Compound	Space group	System	Functional	Remark	Result
ordered Hg0.25Cd0.75S	P-43m, #215	-	r²SCAN+SOC	-	valence split off energy 0.006 eV; valence spin splitting 8 meV; conduction spin splitting 0.00 meV
IrTlF6	R-3, #148	-	r²SCAN shifted to the HSE06 gap	-	refractive index at 589 nm (across c) 1.32; refractive index at 589 nm (along c) 1.30
Ta2Ga2Cu3CaO12	Pn-3, #201	for T = 300 K	r2SCAN	-	frequency below which heat is carried in 100 nm grains (50%) 78 cm-1; frequency below which heat is carried in 100 nm grains (90%) 241 cm-1
Cs4H4Se3S	Cm, #8	-	r2SCAN	-	mean electronic relative permittivity 2.806; long-wavelength refractive index (mean over directions) 1.675
C11H11FN2OS	P-1, #2	-	r²SCAN+rVV10	-	distance to the next valence band 0.05 eV
chromium heminitride (Cr2N)	P-31m, #162	-	r2SCAN	-	states at the Fermi level per eV per atom of its element (Cr 3d) 0.56; states at the Fermi level per eV per atom of its element (N 2p) 0.066
Nb2CaSr3O9	P21/c, #14	-	r2SCAN	-	gap slope with pressure 8.7 meV/GPa; computed gap slope with log volume -1.13 eV; computed least direct gap slope with log volume -0.89 eV; hydrostatic bulk modulus 130 GPa
C6H6N4O3Pb	P-1	F on O's site, site 2i at 0.21 0.11 0.02	r²SCAN+rVV10 with HSE06 band edges	-	unpaired electrons (charge +1) 0.00; unpaired electrons (charge 0) 1; unpaired electrons (charge -1) 0.00
Hf2CuC	Cmcm	-	r2SCAN	-	interband ε2 (0.5 eV) 31; interband ε2 (0.75 eV) 32; interband ε2 (1 eV) 29; interband ε2 (1.25 eV) 24; interband ε2 (1.5 eV) 22; interband ε2 (2 eV) 15
GaEu3P3	Cmce, #64	-	HSE06	-	computed gap of one spin 1.29 eV
Zr5Ge4	P41212, #92	for T = 300 K	r2SCAN	-	median free path (heat carriers) 43 nm; median speed (heat carriers) 3.1 km/s; median lifetime (heat carriers) 13 ps
MnZr6As2	P-62m, #189	-	r2SCAN	metallic, and in good metals electrons carry most of the heat	bulk over shear modulus 1.87; longitudinal sound speed 5.32 km/s; transverse sound speed 2.98 km/s; mean sound speed 3.31 km/s; Debye temperature 364 K; minimum lattice thermal conductivity 0.85 W/(m K)
zinc-blende GaAs	F-43m	interstitial P, in the growth that favours it most	r²SCAN with HSE06 band edges	-	formation energy with Fermi level in mid gap 3.72 eV
ThV2O7·2H2O	P-1, #2	-	r2SCAN	-	electron mass (at 10° from the normal to the ab plane) 3.8 m_e; electron mass (at 21° from [110]) 7.9 m_e; electron mass (at 22° from the normal to the bc plane) 19 m_e
monoclinic zirconium oxide	-	nearest-neighbor H_i–La_Zr pair	HSE06	-	binding energy (positive if they attract) (La_Zr(0) + H_i(+1) → La_Zr–H_i(+1)) 0.17 eV; binding energy (positive if they attract) (La_Zr(-1) + H_i(+1) → La_Zr–H_i(0)) 0.40 eV; binding energy (positive if they attract) (La_Zr(-1) + H_i(-1) → La_Zr–H_i(-2)) 0.12 eV
Ni9TaSi2	P4/mmm, #123	-	r2SCAN	-	electrons per atom (filled shells, Ta 5d) 4.1; band centre from the Fermi level (filled shells, Ta 5d) -4.09 eV; electrons per atom (filled shells, Ni 3d) 8.9; band centre from the Fermi level (filled shells, Ni 3d) -2.52 eV; electrons per atom (filled shells, Si 3p) 3.1; band centre from the Fermi level (filled shells, Si 3p) -5.28 eV